Calculated properties

We ran r²SCAN+rVV10 on CuCrSnTe4 (No. 74) and found that its log moment slope with log volume is 0.67 and its hydrostatic bulk modulus is 58.5 GPa. We ran r2SCAN on Y2ZrGaN (No. 123) and found that its electrons per atom (filled shells, Y 4d) is 1.9, its band centre from the Fermi level (filled shells, Y 4d) is -2.37 eV, its electrons per atom (filled shells, Zr 4d) is 2.8, its band centre from the Fermi level (filled shells, Zr 4d) is -2.06 eV, its electrons per atom (filled shells, Ga 4s) is 1.2 and its band centre from the Fermi level (filled shells, Ga 4s) is -6.50 eV. We ran r²SCAN+rVV10 shifted to the HSE06 gap on NH4AlBr4 (No. 88) and found that its onset of direct absorption at 1 per μm is 5.40 eV, its computed onset above band gap is 0.15 eV, its onset of direct absorption at 10 per μm is 6.19 eV, its direct absorption at 589 nm is 0.00 per μm and its efficiency of an ideal solar cell 0.5 μm thick by direct absorption is 0.0 %. We ran r²SCAN+U on Mg2Mn2Ta2O9 (P-3c1) (at 300 K) and found that its lattice thermal conductivity (a) is 5.4 W/(m K), its lattice thermal conductivity (b) is 5.4 W/(m K) and its lattice thermal conductivity (c) is 5.7 W/(m K). We ran r²SCAN + spin-orbit coupling on SrLa3VO8 (No. 63) and found that its valence spin splitting is 0.00 meV, its valence spin splitting coefficient α is 0.00 eV Å, its conduction spin splitting is 0.00 meV and its conduction spin splitting coefficient α is 0.00 eV Å. We ran r²SCAN+U+rVV10 on FeNpI6 (No. 162) and found that its density is 5.52 g/cm³. We ran PBEsol+DMFT on Pt3Ir2Co5 (P3m1) and found that its largest lasting moment of a d shell in the paramagnet is 1.129 μB, its largest instantaneous moment of a d shell is 1.729 μB and its mass enhancement of the quasiparticles is 2.235. We ran r²SCAN+rVV10 with HSE06 band edges on the N_O defect in SnPO3F (No. 14) (4e site, x = 0.31, y = 0.19, z = 0.54, in the growth limit that most favours the defect) and found that its formation energy with Fermi level at valence band top (charge +1) is 1.49 eV, its formation energy with Fermi level at valence band top (charge 0) is 2.19 eV and its formation energy with Fermi level at valence band top (charge -1) is 3.18 eV. When MgAg7In4 (No. 2) is calculated with r2SCAN, the nearest neighbours (Ag–Ag) is 2.77 Å, the nearest neighbours (Mg–Ag) is 2.77 Å and the nearest neighbours (Ag–In) is 2.83 Å. When TaPtSi (P63mc) is calculated with PET-OMat-S (machine-learned potential), the lowest optical phonon at the zone centre (negative if imaginary) is 87.66 cm⁻¹. We ran r2SCAN on the Ru 3d core level of RuAl2 (Fddd) (reference: ruthenium, in space group 194) and found that its binding energy from the valence band top is 280.00 eV, its binding energy shift is 0.00 eV, its initial state part of the shift is -0.46 eV and its screening part of the shift is 0.46 eV. We ran r²SCAN+rVV10 on C26H36B10O8 (No. 2) and found that its volume is 9 Å³ per atom.